Compound	Space group	Theory	Calculated density [g/cm^3]	Formation energy with respect to competing phases [meV/atom]	Cohesive energy (E_coh) [eV/atom]	measured
trigonal Cu2GeS4Sr	#154	r2SCAN meta-GGA	4.17	-9	4.10	Cu2GeS4Sr (trigonal): density 4.12 g/cm³ (calculated from X-ray cell)